Computed values

Within PBEsol+U, Ta3VO10 [Pm] is found to have a conventional cell volume of 185.1 Å³, a number of atoms in the cell of 14 and a volume per atom of 13.22 Å³. Chevrel-phase Mo6NdSe8 was studied in r²SCAN+rVV10, where its volume of the unit cell (hexagonal axes, Z = 3) equals 929.2 Å³. Within rev-vdW-DF2, SSe3Sn2 [Pm, monoclinic] is found to have a cell volume of 155.9 Å³ and a number of formula units Z of 1. Within PBEsol, YCd4SbO4 [P4/mmm] is found to have a volume of the conventional unit cell of 174.4 Å³ and a number of formula units Z of 1.